CsRbAuTl2In4 (space group P4/nmm, no. 129) | r2SCAN+rVV10 | total magnetic moment: 0.00 μB/formula unit
PtAgH (space group P6_3mc, no. 186) | r²SCAN | total spin moment per formula unit: 0.00 μB